Calculated properties

MgF2·3H2O (space group C2/m) / r2SCAN+D3 / unit cell volume (Z = 4) 408.0 Å³ / volume per atom 8.500 Å³
ordered In0.5Ga0.5Sb (space group P3m1) / DFT (r2SCAN) / unit cell volume (4 atoms) 128.2 Å³ / volume per atom 32.04 Å³
WMo3 (space group P2_1/m) / PET-OMat-S (machine-learned potential) / unit cell volume 130.0 Å³ / number of formula units Z 2 / volume per atom 16.25 Å³
Na2LiVS2Se2 (space group P2) / DFT (r2SCAN) / unit cell volume (Z = 1) 289.1 Å³ / volume per atom 36.14 Å³
Al8PAs5Sb2 (space group R3m) / DFT-PBEsol / unit cell volume (hexagonal axes) 1157 Å³ / number of formula units Z 3
Sc6HfZr (space group Pmm2) / MACE-MPA-0 (machine-learned potential) / unit cell volume 186.3 Å³ / number of atoms in the cell 8
Hf3Nb2Ge3 (space group P63/mcm) / DFT (r2SCAN) / unit cell volume 289.8 Å³ / number of atoms in the cell 16
Pt5Al3 (space group Cmmm) / PET-OMAD-S (machine-learned potential) / unit cell volume 230.0 Å³ / number of atoms in the cell 16